Calculated properties

According to PET-OMat-S (machine-learned potential), rhombohedral AgAu₄ in R3̄m has a volume of the unit cell (hexagonal axes, 15 atoms) of 268.5 Å³ and a volume per atom of 17.90 Å³.
At the LDA level, tetragonal BInN₂ in I4̄2d shows a volume of the unit cell of 150.8 Å³ and a number of atoms in the cell of 16.
At the PBEsol level, tetragonal AgCdCuGeS₄ in I4̄ shows a volume of the unit cell of 331.7 Å³ and a number of atoms in the cell of 16.
At the r2SCAN level, Cd5ZnS6 in C2/m shows a volume of the unit cell of 477.6 Å³ and a number of atoms in the cell of 24.